Computed values

D022 VNi3; HSE; calculated energy band gap 0.00 eV